L12 Pt3Sn, +2% biaxial strain parallel to (001), zero out-of-plane strain by DFT (r2SCAN) => density of electronic states g(E) within roughly 0.2 eV on either side of the Fermi level 0.278 states/eV per atom, average electron speed at the Fermi level 3.200 10⁵ m/s, polarization-averaged intraband plasma energy 2.216 eV, Drude plasma frequency for light polarized in the basal plane 2.113 eV, Drude plasma frequency for light polarized along c 2.411 eV, directionally averaged resistivity–mean free path product 35.92 10⁻¹⁶ Ω m²
potassium tantalum sulfide KTaS3 (No. 221) by LAK => density of electronic states g(E) within roughly 0.2 eV on either side of the Fermi level 0.230 states/eV per atom
AlCu intermetallic (No. 221) by DFT-PBEsol => density of electronic states g(E) within roughly 0.2 eV on either side of the Fermi level 0.317 states/eV per atom, average electron speed at the Fermi level 8.936 10⁵ m/s
L12 ScPt3 (Pm-3m) by DFT-PBE => density of electronic states g(E) within roughly 0.2 eV on either side of the Fermi level 0.673 states/eV per atom, average electron speed at the Fermi level 3.947 10⁵ m/s
AlB2-type MgB2 (P6/mmm), at 5 GPa by WC => density of electronic states g(E) within roughly 0.2 eV on either side of the Fermi level 0.232 states/eV per atom, average electron speed at the Fermi level 8.441 10⁵ m/s
TaRuRhCu (P4mm), on the lattice of TaRuRhAl by WC => density of electronic states g(E) within roughly 0.2 eV on either side of the Fermi level 0.509 states/eV per atom, average electron speed at the Fermi level 3.889 10⁵ m/s
AgCuAl (P3m1) by DFT-PBE => density of electronic states g(E) within roughly 0.2 eV on either side of the Fermi level 0.329 states/eV per atom, average electron speed at the Fermi level 8.844 10⁵ m/s
vanadium antimonide V3Sb (No. 223), at the lattice parameters of Nb3Sb by PW91 (remark: doubtful) => density of electronic states g(E) within roughly 0.2 eV on either side of the Fermi level 0.811 states/eV per atom
TaIrNiAl intermetallic (No. 99) by DFT-PBE => density of electronic states g(E) within roughly 0.2 eV on either side of the Fermi level 0.548 states/eV per atom, average electron speed at the Fermi level 4.917 10⁵ m/s
ordered W0.25Mo0.75 (No. 123) by DFT-PBEsol (remark: doubtful) => density of electronic states g(E) within roughly 0.2 eV on either side of the Fermi level 0.513 states/eV per atom
BeTaSi (P63/mmc) by DFT-PBEsol => density of electronic states g(E) within roughly 0.2 eV on either side of the Fermi level 0.320 states/eV per atom, Hill shear modulus 124.8 GPa, VRH Young's modulus 307.5 GPa, C11 357.0 GPa, C12 114.8 GPa, C13 115.2 GPa
WSi2Ru (No. 225) by DFT-PBEsol => density of electronic states g(E) within roughly 0.2 eV on either side of the Fermi level 0.835 states/eV per atom, average electron speed at the Fermi level 4.741 10⁵ m/s, Hill shear modulus 70.36 GPa, VRH Young's modulus 193.3 GPa, C11 382.2 GPa, C12 190.5 GPa
B2 TiFe by DFT (LDA) => density of electronic states g(E) within roughly 0.2 eV on either side of the Fermi level 0.309 states/eV per atom, average electron speed at the Fermi level 4.770 10⁵ m/s
rock-salt SnAs (No. 225), +1% uniaxial strain parallel to [001] by DFT (LDA) => density of electronic states g(E) within roughly 0.2 eV on either side of the Fermi level 0.311 states/eV per atom, average electron speed at the Fermi level 15.08 10⁵ m/s
niobium boride Nb2B (No. 164) by DFT-PBE => density of electronic states g(E) within roughly 0.2 eV on either side of the Fermi level 0.708 states/eV per atom
ordered Zr0.5Ti0.5Si2 (No. 22) by DFT-PBEsol => density of electronic states g(E) within roughly 0.2 eV on either side of the Fermi level 0.350 states/eV per atom, polarization-averaged intraband plasma energy 5.245 eV, directionally averaged resistivity–mean free path product 12.42 10⁻¹⁶ Ω m²